Within r²SCAN+rVV10 with HSE06 band edges, a Cd-on-Ag antisite in silver cadmium gallium selenide (AgCd₂GaSe₄) (space group No. 121) (in the growth regime where the defect forms most readily) (remark: further charges may be stable) is found to have a formation energy with Fermi level at valence band top (charge +1) of -0.67 eV and a formation energy with Fermi level at valence band top (charge 0) of 0.76 eV.
Within r²SCAN+rVV10, C₁₈H₂₄CuN₆O₆ (space group No. 2) is found to have an effective density of valence states at 300 K of 6.6e+20 per cm³, a distance to the next valence band of its spin of 0.37 eV and a distance to the valence top of the other spin of 0.36 eV.